Simulation summary

PBEsol+DMFT at 600 K with a fixed double counting gives orthorhombic CrTa$_{9}$Nb$_{2}$S$_{6}$ (Pma2, #28) (double counting: fixed, bands: pbesol, kelvin: 600) a magnetic-ion contribution to the states at the poorer edge of the DMFT gap (0 if there is no gap or a wide band sets it) of 0.00 %.
r2SCAN+DMFT at 600 K with a fixed double counting gives ZrNb3Mn4Si4 (Pm) (double counting: fixed, bands: r2scan, kelvin: 600) a magnetic-ion contribution to the states at the poorer edge of the DMFT gap (0 if there is no gap or a wide band sets it) of 0.00 %.
PBEsol+DMFT at 600 K gives tetragonal Mn$_{2}$Ti$_{7}$Nb$_{2}$N$_{9}$ (I4/mmm, #139) (double counting: following, bands: pbesol, kelvin: 600) a magnetic-ion contribution to the states at the poorer edge of the DMFT gap (0 if there is no gap or a wide band sets it) of 0.00 %.
r2SCAN+DMFT at 600 K predicts that orthorhombic Ti$_{4}$ZnN$_{2}$ (Cmcm, #63) (double counting: following, bands: r2scan, kelvin: 600) has a magnetic-ion contribution to the states at the poorer edge of the DMFT gap (0 if there is no gap or a wide band sets it) of 0.00 %.